DFT results

formula & symmetry & method & remark & maximum-to-minimum directional phonon thermal conductivity ratio at 300 K from r²SCAN+U & lowest directional κ$_{L}$ at 300 K (r²SCAN+U) [W/(m K)] & orientation-averaged phonon thermal conductivity at T = 300 K from r²SCAN+U Boltzmann transport calculations [W/(m K)] \\
\hline
SrFe(PO$_{4}$)F$_{2}$ & P2$_{1}$/c & Boltzmann equation in r²SCAN+U & without scattering by spins & 2.04 & 0.85 & 1.28 \\